Computed values

Q: What does r2SCAN+U give for ZnNiF4 (space group Cmmm)?
A: The upper limit of the phonon spectrum is 538 1/cm, the average phonon wavenumber is 274 1/cm, the Debye temperature from the mean phonon frequency is 526 K, the maximum phonon gap width Δω_max is 0 1/cm, the ZPE is 51.0 meV/atom and the c_V(298 K) is 0.636 J g⁻¹ K⁻¹.

Task: estimate the DFT (PBEsol) result for MgSiSb2 (space group Cm).
Answer: V/N 30 A^3/atom

Q: What does DFT-LDA give for La2OS2 (space group P4/nmm) (remark: without LO-TO splitting)?
A: The highest optical phonon frequency at Γ is 486 1/cm.

Task: estimate the r2SCAN shifted to the HSE06 gap result for AgSnF5 (space group C2/c).
Answer: long-wavelength refractive index 1.50, optical dielectric constant 2.26, real refractive index (589 nm) 1.52, long-wavelength birefringence 0.049, 589 nm birefringence 0.060 and Abbe value 35